1. magnesium cadmium zinc sulfide Mg$_{2}$CdZn$_{2}$S$_{5}$ in I$\bar{4}$m2: r²SCAN formation energy -1.2 eV per atom
2. zinc-blende BeSe in F-43m: r2SCAN+D4 formation energy -1.0 eV per atom